Within r2SCAN, yttrium gallium oxide (Y3GaO6) in Cmc21 is found to have a CV at 50 K of 24 J/(mol K), a CV at 100 K of 78 J/(mol K), a CV at 200 K of 157 J/(mol K), a CV at 298 K of 196 J/(mol K), a CV at 600 K of 234 J/(mol K) and a CV at 1000 K of 243 J/(mol K).
thallium cadmium cobalt bromide (TlCdCo2Br8) in P-1 was studied in r2SCAN+U+rVV10, where its convex hull distance ΔE_hull equals 121 meV/atom, its density of states at the Fermi energy equals 0.24 per eV per atom, its bare Sommerfeld coefficient equals 6.8 mJ/(mol K²), its calculated density equals 5.06 g/cm^3 and its energy of formation including the spin-orbit interaction equals -0.643 eV per atom.
Within PBEsol+DMFT, barium ruthenium mercury oxide (Ba2RuHgO6) in Fm-3m is found to have an electronic specific-heat coefficient γ of 111.5 mJ/(mol K²).
Within r2SCAN+U, Sr2YMoO6 in P21/c is found to have a vibrational contribution to the entropy at 50 K of 17 J/(mol K), a vibrational contribution to the entropy at 100 K of 64 J/(mol K), a vibrational contribution to the entropy at 200 K of 158 J/(mol K), a vibrational contribution to the entropy at 298 K of 233 J/(mol K), a vibrational contribution to the entropy at 600 K of 389 J/(mol K) and a vibrational contribution to the entropy at 1000 K of 512 J/(mol K).
the Co-Ni-Zn compound CoNiZn2 in P4/mmm was studied in r2SCAN, where its convex hull distance ΔE_hull equals 45 meV/atom, its crystal binding energy relative to isolated atoms equals 3.20 eV per atom, its density of states at the Fermi energy equals 0.30 per eV per atom, its bare Sommerfeld coefficient equals 2.80 mJ/(mol K²) and its calculated density equals 8.68 g/cm^3.
Within PBEsol+DMFT, ordered NbNiSi0.25Ge0.75 in I4mm (-0.75% [110] uniaxial strain) is found to have an electronic specific-heat coefficient γ of 7.698 mJ/(mol K²).
Within PBEsol, Mg2TaN3 in Cmc21 is found to have a minimum optical phonon frequency ω_min at the Γ point (imaginary modes negative) of 131.7 cm⁻¹, a directionally averaged linear coefficient of thermal expansion (CTE) at 300 K of 4.257 ×10⁻⁶ K⁻¹, an overall Grueneisen parameter (T = 300 K) of 0.645, a Cp (300 K) of 108.36 J/(mol K) and a standard entropy at 298.15 K of 100.80 J/(mol K).
a-Te-As-Se (30 at.% As and 14 at.% Se, balance Te) was studied in r2SCAN+rVV10 (remark: a learned potential made the glass), where its vibrational entropy at 300 K equals 5.68 k_B per atom and its phonon zero-point energy equals 20.5 meV/atom.
cesium iron molybdenum oxide (Cs4FeMo3O12) in Cc was studied in a learned potential, harmonic, at constant volume, without any electrons' part, on a structure that the potential relaxed and DFT didn't, where its MLIP harmonic CV(298 K) equals 398 J/(mol K).
lithium zirconium phosphide (LiZrP) in I4/mmm was studied in r2SCAN, where its convex hull distance ΔE_hull equals 0.0 meV/atom, its crystal binding energy relative to isolated atoms equals 4.68 eV per atom, its density of states at the Fermi energy equals 0.40 per eV per atom, its bare Sommerfeld coefficient equals 2.85 mJ/(mol K²) and its calculated density equals 4.47 g/cm^3.
Within PET-MAD, harmonic, at constant volume, on a structure that the potential relaxed and DFT didn't, the Ba-Sn-Bi compound Ba3Sn3Bi4 in P21/m is found to have a MLIP harmonic CV(298 K) of 246 J/(mol K).
Nb6WIr in Amm2 was studied in r2SCAN, where its convex hull distance ΔE_hull equals 30 meV/atom, its crystal binding energy relative to isolated atoms equals 6.94 eV per atom, its density of states at the Fermi energy equals 0.52 per eV per atom, its bare Sommerfeld coefficient equals 9.76 mJ/(mol K²), its calculated density equals 11.36 g/cm^3 and its energy of formation including the spin-orbit interaction equals -0.229 eV per atom.
a-Si13.5Al13.2Hf10.9O49.9N12.5 was studied in r2SCAN+rVV10 (remark: a learned potential made the glass), where its vibrational entropy at 300 K equals 1.83 k_B per atom and its phonon zero-point energy equals 89.8 meV/atom.
Within PBEsol+DMFT, ordered Hf0.5Ti0.5Au in C2/m is found to have an electronic specific-heat coefficient γ of 13.472 mJ/(mol K²).
Within r2SCAN, Sc2FeCo3 in P63/mmc is found to have a convex hull distance ΔE_hull of 10 meV/atom, a crystal binding energy relative to isolated atoms of 4.75 eV per atom, a density of states at the Fermi energy of 0.83 per eV per atom, a bare Sommerfeld coefficient of 11.70 mJ/(mol K²) and a calculated density of 6.37 g/cm^3.
Within r2SCAN, terbium ruthenium boride (Tb2RuB6) in Pbam is found to have a convex hull distance ΔE_hull of 0.0 meV/atom, a density of states at the Fermi energy of 0.08 per eV per atom, a bare Sommerfeld coefficient of 1.80 mJ/(mol K²) and a calculated density of 8.27 g/cm^3.